Simulation summary

When orthorhombic K2ZrH6 (Ama2) is calculated with r2SCAN, the shear modulus is 21.2 GPa, the Young's modulus is 53.1 GPa, the Poisson ratio is 0.25, the density is 2.46 g/cm³, the hydrostatic bulk modulus is 34.3 GPa and the universal anisotropy index is 0.68.
We ran r2SCAN on orthorhombic Y2Ta3Ge4 (Pnma) and found that its shear modulus is 94 GPa and its Young's modulus is 231 GPa.
We ran r²SCAN+rVV10 on orthorhombic BaAg2AsS4 (I222) and found that its log moment slope with log volume is 0.45 and its hydrostatic bulk modulus is 42.1 GPa.
When C19H10BrCl3O (P-1) is calculated with r²SCAN+rVV10 shifted to the HSE06 gap, the refractive index at 589 nm (at 44° from a) is 1.76, the refractive index at 589 nm (at 45° from c) is 1.94 and the refractive index at 589 nm (at 31° from b) is 2.21.
When trigonal KCaTmBr6 (P-31c) is calculated with r²SCAN+rVV10, the electron mass (in the ab plane) is 2.3 m_e and the electron mass (along c) is 8.2 m_e.
We ran r2SCAN on tetragonal Eu2Cu6P5 (I4/mmm) and found that its elastic constant (C11) is 195 GPa, its elastic constant (C12) is 43.4 GPa, its elastic constant (C13) is 76.8 GPa, its elastic constant (C33) is 165 GPa, its elastic constant (C44) is 70.2 GPa and its elastic constant (C66) is 41.1 GPa.
We ran r2SCAN on cubic CaLu2O4 (Fd-3m) (at 600 K) and found that its frequency below which heat is carried in 100 nm grains (50%) is 63 cm-1 and its frequency below which heat is carried in 100 nm grains (90%) is 148 cm-1.
We ran r²SCAN+U on rhombohedral CsCeIn2Br6 (R3) and found that its band centre from the valence band top (filled shells, In 5s) is -2.42 eV, its electrons per atom (filled shells, In 5p) is 0.8, its electrons per atom (filled shells, Br 4p) is 5.4 and its band centre from the valence band top (filled shells, Br 4p) is -2.30 eV.
We ran r²SCAN+U on orthorhombic CoScZrO5 (Pbca) and found that its density is 5.40 g/cm³ and its energy above competing phases is 39 meV/atom.
When rhombohedral RbMg4Sb3 (R-3m) is calculated with PBEsol, the bulk modulus is 30 GPa.
When orthorhombic WV2C (Cmcm) (on the lattice of NbV2C) is calculated with rev-vdW-DF2, the density of states within about 0.2 eV of the Fermi level is 0.517 states/eV per atom.
We ran r2SCAN on trigonal Ti2Co4Ga3 (P-3m1) and found that its interband ε2 (0.5 eV) is 27, its interband ε2 (0.75 eV) is 17, its interband ε2 (1 eV) is 24, its interband ε2 (1.25 eV) is 24, its interband ε2 (1.5 eV) is 17 and its interband ε2 (2 eV) is 25.